DFT results

VPtB (vanadium platinum boride) (space group Cmcm)
functional: r2SCAN
modulus of rigidity (G): 96.2 GPa
Young's modulus: 257 GPa
Poisson coefficient: 0.34
crystal density: 12.7 g/cm3
K: 259 GPa
universal anisotropy: 3.3

Ac2ZnCrO6 (space group P4/mmm)
functional: r2SCAN+U
magnitude of the Cr quadrupole coupling constant: 15.8 MHz
maximum chromium nuclear quadrupole resonance (NQR) frequency: 7.90 MHz
principal component of the electric field gradient at the actinium site: 7.93 ×10²¹ V/m²
Ac quadrupolar asymmetry parameter ηQ: 0.47